At the r2SCAN shifted to the HSE06 gap level, RuP3O9 in No. 2 shows a theoretical absorption edge offset above Eg of 0.26 eV, a photon energy at which the direct absorption coefficient reaches 10 μm⁻¹ of 3.80 eV, a direct absorption coefficient at 589 nm of 0.00 per μm and an ideal solar conversion efficiency of a 0.5 micron thick PV cell without phonon-assisted absorption of 3.9 %.
At the r2SCAN shifted to the HSE06 gap level, CsMgZn3As2P in No. 25 shows a theoretical absorption edge offset above Eg of 1.04 eV, a photon energy at which the direct absorption coefficient reaches 10 μm⁻¹ of 2.84 eV, a direct absorption coefficient at 589 nm of 2.0 per μm and an ideal solar conversion efficiency of a 0.5 micron thick PV cell without phonon-assisted absorption of 15.0 %.
At the r2SCAN shifted to the HSE06 gap level, Li4Ti3S8 in R-3m shows a theoretical absorption edge offset above Eg of 0.00 eV, a photon energy at which the direct absorption coefficient reaches 10 μm⁻¹ of 1.18 eV, a direct absorption coefficient at 589 nm of 11 per μm and an ideal solar conversion efficiency of a 0.5 micron thick PV cell without phonon-assisted absorption of 31.5 %.
According to r2SCAN shifted to the HSE06 gap, Fr2RaAm2O7 in No. 139 has a theoretical absorption edge offset above Eg of 0.04 eV, a photon energy at which the direct absorption coefficient reaches 10 μm⁻¹ of 3.74 eV, a direct absorption coefficient at 589 nm of 0.00 per μm and an ideal solar conversion efficiency of a 0.5 micron thick PV cell without phonon-assisted absorption of 7.1 %.